Calculated properties

We ran r2SCAN on antimony-121 Mössbauer spectra of Zr$_{4}$AuC$_{2}$Sb (P$\bar{6}$m2) and found that its Sb Mössbauer isomer shift with respect to InSb is 0.09 mm/s, its antimony nuclear quadrupole coupling e²Qq is 10.98 mm/s, its electric field gradient V$_{zz}$ at Sb is -25.0 ×10²¹ V/m² and its (V$_{xx}$ − V$_{yy}$)/V$_{zz}$ at the Sb site is 0.00.

When antimony-121 Mössbauer spectra of SrPd$_{4}$SbP$_{2}$ (P4/mmm) is calculated with r2SCAN, the Sb Mössbauer isomer shift with respect to InSb is 1.50 mm/s, the antimony nuclear quadrupole coupling e²Qq is -3.02 mm/s, the electric field gradient V$_{zz}$ at Sb is 6.89 ×10²¹ V/m² and the (V$_{xx}$ − V$_{yy}$)/V$_{zz}$ at the Sb site is 0.00.